BeZnGe2N4 (I-4), V_Ge center, 2d site at (0, 0.5, 0.75) by HSE06 (remark: further charges may be stable) → (+2/+4) thermodynamic transition level above the valence band edge 0.39 eV, (+2/+4) thermodynamic transition level below the conduction band edge 3.43 eV, (+1/+2) thermodynamic transition level above the valence band edge 1.09 eV, (+1/+2) thermodynamic transition level below the conduction band edge 2.73 eV, (0/+1) thermodynamic transition level above the valence band edge 1.78 eV, (0/+1) thermodynamic transition level below the conduction band edge 2.05 eV